Simulation summary

monoclinic NiPd2Pt (space group C2/m) / r2SCAN / absorptive part of the interband relative permittivity at 0.5 eV 110 / absorptive part of the interband relative permittivity at 0.75 eV 91 / absorptive part of the interband relative permittivity at 1 eV 54 / absorptive part of the interband relative permittivity at 1.25 eV 40 / absorptive part of the interband relative permittivity at 1.5 eV 32 / absorptive part of the interband relative permittivity at 2 eV 22
Pb2B2O5 (space group P1) / r2SCAN / ωLO,max 1381 cm⁻¹